Compound	Symmetry	System	Method	Result
Ga5Zn4Ag	C2/m	-	r2SCAN	mean Bader charge on silver atoms -0.30 e; mean Bader charge on zinc atoms 0.07 e; mean Bader charge on gallium atoms 0.00 e
InPt2Ba2	C2/c	-	r2SCAN	product of resistivity and electron mean free path along the least favourable axis 79.1 ×10⁻¹⁶ Ω m²
GaSrAs	Pnma	-	r2SCAN+rVV10	mean vibrational frequency 130 cm⁻¹; Debye temperature from the mean phonon frequency 250 K; maximum phonon gap 0 cm⁻¹; zero-point vibrational energy 24.2 meV per atom; heat capacity per unit mass at constant volume and 298 K 0.311 J/g·K
Ti2HfSiC4	P3m1	under biaxial strain of -0.8% in the (0001) plane	PBEsol	E(ε) − E(0) 1.229 meV per atom; avg. in-plane stress (+ = tension) -1.947 GPa